Compound; Space group; Functional; Result
tetragonal Sr2ScPd4Sb3; P-4m2; DFT (r2SCAN); "intraband plasma frequency 3.14 eV; Fermi-surface rms average of vF 3.71 ×10⁵ m/s; ρ0λ product 19.8 ×10⁻¹⁶ Ω m²; lowest free-carrier plasma energy 2.56 eV; largest intraband plasma frequency 3.39 eV; product of resistivity and electron mean free path along the most favourable axis 17.2 ×10⁻¹⁶ Ω m²"
Sr2Rh4InSb3; P-4m2; DFT (r2SCAN); net spin moment with SOC 0.52 μB per formula unit